Simulation summary

Formula, Space group, Method, Unit cell volume (Z = 2) [Å³], Volume per atom [Å³]
Ni₂Cu₂AgCa, Imm2, DFT (LDA), 162.0, 13.50